Computed values

* ScGa2PO7 (Cm): SevenNet-0 (machine-learned potential) unit cell volume 268.1 Å³, number of formula units Z 2
* intermetallic Y₂CdCu (P4/mmm): r2SCAN meta-GGA cell volume 94.41 Å³, number of formula units Z 1
* Ca₂Pd₂Ge₃ (calcium palladium germanide) (Cmcm): r2SCAN meta-GGA volume of the conventional unit cell 549.6 Å³, number of formula units Z 4
* BaLaNiO4 (Cmcm): r2SCAN meta-GGA volume of the conventional unit cell (Z = 4) 382.8 Å³, volume per atom 13.67 Å³
* AlNbO₄ (aluminum niobium oxide) (C2/c): HSE06 hybrid DFT unit-cell volume 224.6 Å³, number of formula units Z 4
* LiNS3 (R-3c): DFT-LDA unit-cell volume (hexagonal axes) 459.2 Å³, number of atoms in the cell 30, volume per atom 15.31 Å³
* ScInGa₂O₆ (scandium indium gallium oxide) (R3): DFT (PBEsol) volume of the conventional unit cell (hexagonal axes) 327.7 Å³, number of formula units Z 3
* intermetallic MoIr (P4/mmm): MS2 unit cell volume 29.06 Å³, number of formula units Z 1
* CeNi2B2N (I4/mmm): r2SCAN meta-GGA unit cell volume (12 atoms) 130.1 Å³, volume per atom 10.84 Å³
* ErMn₂Si₂ (erbium manganese silicide) (I4/mmm): DFT (PBEsol) unit cell volume 149.8 Å³, number of atoms in the cell 10
* intermetallic LaAg₃In₂ (Cmmm): SOGGA unit cell volume (Z = 2) 259.6 Å³, volume per atom 21.64 Å³
* CuIr₂O₆ (copper iridium oxide) (P4₂/mnm): r²SCAN+U+rVV10 unit cell volume (Z = 2) 185.2 Å³
* SrZnSnSe4 (Fdd2): r2SCAN meta-GGA unit cell volume 6364 Å³, number of formula units Z 32
* Cs (Im3̄m): vdW-DF3-opt2 unit cell volume 209.1 Å³, number of atoms in the cell 2
* InAlO3 (Cm): DFT (PBEsol) volume of the conventional unit cell 222.1 Å³, number of atoms in the cell 20
* Sr2GaVO6 (Fm-3m): PET-OMat-S+D3(BJ) (machine-learned potential) unit cell volume 465.2 Å³, number of formula units Z 4, volume per atom 11.63 Å³
* Fe3Pd (Pmmn): HSEsol cell volume (Z = 2) 104.8 Å³, volume per atom 13.10 Å³
* Si₂Te (Cmcm): HSE06 hybrid DFT unit cell volume (12 atoms) 326.0 Å³
* Co3Ti3SbTe3 (R3m): r²SCAN+rVV10 volume of the unit cell (hexagonal axes) 584.7 Å³, number of formula units Z 3, volume per atom 19.49 Å³
* BaHgS₂ (barium mercury sulfide) (Pmc2₁): r2SCAN meta-GGA volume of the unit cell 455.2 Å³, number of formula units Z 4, volume per atom 28.45 Å³
* intermetallic NiPd₂Zn (I4/mmm): r2SCAN meta-GGA unit cell volume 214.2 Å³, number of atoms in the cell 16
* La4AsO4I (Cmmm): r²SCAN+rVV10 unit-cell volume 430.8 Å³, number of formula units Z 2
* TiNbZn4 (F-43m): DFT (PBEsol) volume of the unit cell 346.2 Å³, number of formula units Z 4
* intermetallic Cu₃AuAg₂Zn₈ (Pm): PET-OMat-S (machine-learned potential) unit cell volume (Z = 1) 216.9 Å³, volume per atom 15.49 Å³